Calculated properties

orthorhombic TlF (Pbcm) by optB86b-vdW -> magnetic moment 0.00 μB/formula unit